## Li3SbS3Te (space group R3m)
PBEsol results
lowest optical phonon at the zone centre (negative if imaginary): 55.62 cm⁻¹
mean electronic relative permittivity: 3.715
long-wavelength refractive index (mean over directions): 1.927
birefringence (extraordinary less ordinary index): 0.139

## RhPtCu4 (space group P4/mmm)
PET-OMAD-S (machine-learned potential) results
lowest optical phonon at the zone centre (negative if imaginary): 75.85 cm⁻¹

## Mo3Pb (space group Pm-3n), in the Mo3Sn lattice
PBEsol results
lowest optical phonon at the zone centre (negative if imaginary): 80.45 cm⁻¹

## Nb4CrCuB4 (space group P4/m)
PET-OMat-S (machine-learned potential) results
lowest optical phonon at the zone centre (negative if imaginary): 156.8 cm⁻¹

## AgCuZnSnTe4 (space group I-4)
PBEsol results
lowest optical phonon at the zone centre (negative if imaginary): 39.33 cm⁻¹
mean lattice thermal conductivity at 300 K: 4.061 W/(m K)
lattice thermal conductivity across the c axis at 300 K: 4.220 W/(m K)
lattice thermal conductivity along the c axis at 300 K: 3.744 W/(m K)
mean lattice thermal conductivity at 300 K with a single isotope of each element: 4.107 W/(m K)

## CdSiF6 (space group R-3)
PBEsol results
lowest optical phonon at the zone centre (negative if imaginary): 106.5 cm⁻¹
mean electronic relative permittivity: 2.205
long-wavelength refractive index (mean over directions): 1.485
birefringence (extraordinary less ordinary index): 0.008

## Cs2HgClBr3 (space group Immm), +1% biaxial strain in the (100) plane, other dimensions held
r2SCAN results
lowest optical phonon at the zone centre (negative if imaginary): 30.19 cm⁻¹
mean electronic relative permittivity: 3.313
long-wavelength refractive index (mean over directions): 1.820

## Mn2FeGaN (space group P4/mmm)
PET-OMat-S (machine-learned potential) results
remark: doubtful: it relaxed to a cell whose proportions differ from the given one's by over 8%
lowest optical phonon at the zone centre (negative if imaginary): 117.9 cm⁻¹

## 2H-Si, uniaxial strain ∥ [0001]: +1%
PET-MAD-S 1.6 (machine-learned potential) results
lowest optical phonon at the zone centre (negative if imaginary): 122.5 cm⁻¹
mean lattice thermal conductivity at 300 K: 130.1 W/(m K)
lattice thermal conductivity across the c axis at 300 K: 129.9 W/(m K)
lattice thermal conductivity along the c axis at 300 K: 130.3 W/(m K)
mean lattice thermal conductivity at 300 K with a single isotope of each element: 139.9 W/(m K)
measured: unstrained Si (diamond, Fd-3m): thermal conductivity = 1.5 W/(cm K), thermal conductivity = 148 W/(m K)

## hexagonal PdTe, ε_biax = +0.5% in the (0001) plane
N12 results
lowest optical phonon at the zone centre (negative if imaginary): 74.19 cm⁻¹

## SrTi2Ir3 (space group P4/mmm)
SevenNet-l3i5 (machine-learned potential) results
lowest optical phonon at the zone centre (negative if imaginary): 42.77 cm⁻¹

## ordered Ge0.3Si0.7 (space group R3m), ε_biax = +1.5% in the (0001) plane
Tersoff (force field) results
lowest optical phonon at the zone centre (negative if imaginary): 69.03 cm⁻¹